## K1 Na1 O4 S1 (P-3m1), holes
HSE06+SOC results
remark: The holes are so heavy that they may hop rather than move in bands, which the calculation assumes
Seebeck coefficient (1e+18 cm⁻³ doping, 300 K): 810 μV K⁻¹
Seebeck coefficient (1e+19 cm⁻³ doping, 300 K): 612 μV K⁻¹
Seebeck coefficient (1e+20 cm⁻³ doping, 300 K): 414 μV K⁻¹
Seebeck coefficient (1e+21 cm⁻³ doping, 300 K): 215 μV K⁻¹

## Fe4 P2 Sc1 (P4_2/mnm)
r2SCAN results
remark: doubtful
V/N: 13.1 Å³ per atom

## Mo2(PO4)3 (P-1)
r²SCAN+U results
calculated smallest direct gap: 1.47 eV

## Fe6 Mn3 Ni4 Pd2 (P-1)
r2SCAN results
electronic density of states near the Fermi level (within about 0.4 eV): 0.688 states/eV per atom
spin polarization near the Fermi level: -53.60 %
largest single-site spin moment (m_max): 3.475 μ_B

## Mn1 Ti4 (I4/m)
r2SCAN results
formation enthalpy: -0.06 eV atom⁻¹

## Ga1 Mo1 Tc2 (Fm-3m)
PBEsol results
mass density: 10.49 g/cm³
decomposition energy (negative if stable): 96 meV per atom
N(EF): 0.80 per eV per atom

## CsTlV2Br8 (R-3)
r²SCAN+U+rVV10 shifted to the HSE06 gap results
direct-transition absorption onset at α = 1 × 10⁴ cm⁻¹: 3.02 eV
calculated onset energy in excess of the band gap Eg: 0.04 eV
direct-transition absorption onset at α = 10 × 10⁴ cm⁻¹: 3.09 eV
589 nm absorption coefficient due to k-conserving transitions: 0.00 per μm
limiting efficiency of a 0.5-micrometre-thick solar cell based on the direct absorption spectrum: 3.8 %

## Mn1 Ni1 Sn1 (F-43m)
r2SCAN results
elastic stiffness constant C11: 162 GPa
elastic stiffness constant C12: 71.5 GPa
elastic stiffness constant C44: 43.6 GPa